Calculated properties

At the HSE06 level, α-elemental boron (remark: without LO-TO splitting) shows a top zone-centre optical mode of 1211 cm⁻¹. According to r²SCAN, Ba₆AgIn₅ (Cmmm) has a plasma frequency of 3.06 eV, a v_F,rms of 4.59 ×10⁵ m/s, a bulk resistivity × electron mean free path of 27.4 ×10⁻¹⁶ Ω m², a minimum plasma frequency of 2.99 eV, a max. plasma freq. of 3.12 eV and a product of resistivity and electron mean free path along the most favourable axis of 25.7 ×10⁻¹⁶ Ω m². At the r²SCAN level, Sc₉Pd₁₁ (I4/m) (at a pressure of 4 GPa) shows an electronic density of states near the Fermi level (within about 0.4 eV) of 0.590 states/eV per atom. According to RPA+ on HSE06's orbitals, vacancy-assisted diffusion of substitutional Sn on Al sites in wurtzite aluminium nitride (q = -2) (remark: this method missed its lab check) has an energy barrier for diffusion within the (0 0 1) plane of 2.73 eV. At the r²SCAN level, Y₃AlO₆ (Cmc2₁) shows an effective hole mass along the crystallographic c axis of 0.77 m0, a m_h* (∥ b) of 8.4 m0 and a hole effective mass along the a axis of 13 m0. According to r²SCAN, MgPdCu (Imma) has a mean atomic volume of 15 Å3/atom. At the r²SCAN+rVV10 with HSE06 band edges level, Co(0001) on TiO2(101) (anatase structure) shows a Schottky barrier height for electrons of 0.19 eV. At the r²SCAN level, LaPt₄Bi (F4̄3m) shows a Re ε_r at 633 nm wavelength of 8.2 and an absorptive part ε_2 of the complex permittivity for 633 nm light of 21. At the PBEsol+DMFT level, LaFeSi₃ (I4mm) shows a max. long-lived d moment (PM state) of 0.192 Bohr magnetons, a largest instantaneous d-electron local moment of 1.654 Bohr magnetons and a quasiparticle mass enhancement of 1.205. According to r²SCAN+rVV10, hexagonal NbSe₂(0001)/cubic LuNiSb(110) (remark: this method failed a lab check: work of separation) has a work of separation of 1.55 J/m². According to r²SCAN+U, NiMn₄O₈ (C2/m) has a theoretical band-gap energy of 0.0 eV. According to r²SCAN, Ca₆SeS₅ (C2/m) has a r2SCAN-calculated gap in the absence of spin-orbit effects of 2.73 eV. At the r²SCAN level, TiTa₂Sn (P4/mmm) shows an unscreened plasma energy of the conduction electrons of 3.88 eV, a minimum unscreened plasma energy over polarizations of 3.57 eV, a lowest bulk plasmon energy of 18.93 eV, a solar absorptivity of the opaque material of 41 %, a visible transmittance T_vis at a film thickness of 10 nm of 21 % and a spectral extent of optical hyperbolicity of 0.00 eV. At the r²SCAN level, Zn4SeS3 (Pmn21) shows a net magnetization of 0.0 μB per atom. At the r²SCAN level, Mn₂Rh₃In (Cmmm) (remark: metallic, and in good metals electrons carry most of the heat) shows a K/G of 2.07, a longitudinal speed of sound of 5.35 km/s, a shear-wave speed c_s of 2.90 km/s, an average sound speed v_avg of 3.24 km/s, a θ_Debye of 392 K and a κ_ph,min of 1.0 W/mK. According to r²SCAN, ordered ScGa₀.₂₅Al₀.₇₅ (R3̄m) (remark: metallic, and in good metals electrons carry most of the heat) has a K/G of 1.87, a longitudinal speed of sound of 6.23 km/s, a shear-wave speed c_s of 3.48 km/s, an average sound speed v_avg of 3.88 km/s, a θ_Debye of 432 K and a κ_ph,min of 1.0 W/mK. At the HSE06 level, Ti₂Ir (I4/mmm) shows a lowest zone-centre optic mode frequency (negative when imaginary) of 179.3 cm⁻¹. According to HSE06, BeAg₂TiSe₄ (I4̄) has a theoretical E_g (direct) of 2.323 eV. At the r²SCAN+U and HSE06 level, Ba₂CoUO₆ (Fm3̄m) (remark: has imaginary modes) shows an ω_LO,max of 675 cm⁻¹. According to r²SCAN and r²SCAN+rVV10, indium(II) telluride (InTe) (P6̄m2) has a highest linear electro-optical (Pockels) coefficient of 3.71 pm/V, a maximum electro-optic figure of merit n³r of 96.2 pm/V and a max. EO figure of merit n³r/ε_r (ε_r parallel to the field) of 8.19 pm/V. At the r²SCAN+D3 level, red bronze KMo3O9 (C2/m) shows a net magnetization of 0.0 μB per atom. According to r²SCAN+rVV10 shifted to the HSE06 gap, CsBiS2 (R-3m) has an ordinary index n_o at 589 nm (E ⊥ c) of 3.10 and a n (E ∥ c, λ = 589 nm) of 2.80. At the r²SCAN level, Ba2Au4AlSn3 (P-4m2) shows a reflectivity for light of wavelength 450 nm of 49 %, a reflectivity for light of wavelength 550 nm of 56 %, a reflectivity for light of wavelength 633 nm of 54 % and a reflectivity for light of wavelength 650 nm of 54 %. According to r²SCAN, Pt2CuIn (I4/mmm) (remark: metallic, and in good metals electrons carry most of the heat) has a carrier thermal conductivity at 300 K according to the Wiedemann–Franz law of 200 W/mK, a K/G of 3.17, a longitudinal speed of sound of 4.20 km/s, a shear-wave speed c_s of 1.98 km/s, an average sound speed v_avg of 2.23 km/s, a θ_Debye of 267 K and a κ_ph,min of 0.73 W/mK. According to r²SCAN, Na₂BeB₂O₅ (C2/c) has a shear modulus of elasticity of 33.8 GPa, an elastic modulus of 86.1 GPa, a negative ratio of transverse to axial strain of 0.27, a volumetric mass density of 2.53 g/cc, a K of 46.7 GPa and a universal elastic anisotropy index of 4.1. According to r²SCAN, YNb₂Ru₅B₂ (Cmmm) has a shear modulus of elasticity of 125 GPa, an elastic modulus of 320 GPa, a negative ratio of transverse to axial strain of 0.28, a volumetric mass density of 9.59 g/cc, a K of 244 GPa and a universal elastic anisotropy index of 0.09. At the r²SCAN level, Ir3PdGe4 (Pm) shows a DOS at E_F with SOC of 0.29 per eV per atom. According to r²SCAN, CaCrRuP₂ (I4̄m2) has a shear modulus of elasticity of 77.3 GPa, an elastic modulus of 183 GPa, a negative ratio of transverse to axial strain of 0.19, a volumetric mass density of 5.30 g/cc, a K of 92.0 GPa and a universal elastic anisotropy index of 0.45. At the r²SCAN level, Hf3BSe3 (P21/m) shows a theoretical band-gap energy of 0.0 eV. According to r²SCAN, K2NiF4-type Ca2SiO4 (I4/mmm) (at 300 K) has a κ_L,a of 18 W/mK, a κ_ph ∥ b of 18 W/mK and a phonon thermal conductivity parallel to c of 13 W/mK. According to r²SCAN, a Ta₅Rh₄Pd(101) slab (P4/mmm) (8.4 Å thin film) has an electronic density of states near the Fermi level (within about 0.2 eV) of 0.788 states/eV per atom. At the r²SCAN level, BaSr₂Pt₉ (R3̄m) shows a number of electrons in occupied 5p states per Ba atom of 6.0, a band center ε_5p − E_F of occupied Ba states of -12.84 eV, a number of electrons in occupied 5d states per Pt atom of 9.1 and a band center ε_5d − E_F of occupied Pt states of -3.05 eV.